monoclinic silver (Ag) [No. 12] by r2SCAN meta-GGA → cell volume 384.1 Å³, number of atoms in the cell 22, volume per atom 17.46 Å³
tetragonal BeZnGe$_2$As$_4$ [No. 112] by r2SCAN meta-GGA → cell volume 338.7 Å³, number of atoms in the cell 16, volume per atom 21.17 Å³
orthorhombic GdPtSi [No. 62] by r2SCAN meta-GGA → cell volume 228.1 Å³, number of atoms in the cell 12
orthorhombic Sc$_4$ZnCd$_3$Sn$_4$ [No. 44] by PET-MAD-S 1.6 (machine-learned potential) → cell volume (24 atoms) 512.1 Å³
hexagonal HfTi$_5$N$_6$ [No. 187] by r2SCAN meta-GGA → cell volume 118.2 Å³, number of atoms in the cell 12
tetragonal Ge$_3$C [No. 115] by LAK → cell volume (4 atoms) 71.43 Å³
hexagonal Y$_4$V$_{16}$B$_3$C [No. 187] by DFT (PBE) → cell volume (24 atoms) 359.5 Å³, volume per atom 14.98 Å³
wurtzite GaP [P63mc] by DFT (PBEsol) → cell volume 80.25 Å³, number of atoms in the cell 4
tetragonal MgSc$_2$O$_4$ [No. 139] by SevenNet-l3i5 (machine-learned potential) → cell volume (Z = 2) 157.6 Å³
monoclinic Cs$_2$ZnZr$_2$F$_{12}$·6H$_2$O [No. 14] by r2SCAN meta-GGA → cell volume (Z = 2) 854.0 Å³
GaAl2N2As [P3m1] by PET-OMAD-S (machine-learned potential) → cell volume (12 atoms) 166.4 Å³
Rb2POF5 [I4mm] by r2SCAN meta-GGA → cell volume (Z = 2) 298.6 Å³